DFT results

1. YSc4InN6 (#164): PBEsol lowest optical phonon at the zone centre (negative if imaginary) 81.39 cm⁻¹, mean linear thermal expansion coefficient at 300 K 8.950 10⁻⁶/K, mean Grüneisen parameter at 300 K 1.931, heat capacity at constant pressure at 300 K 241.4 J/(mol K), entropy at 298.15 K 228.2 J/(mol K)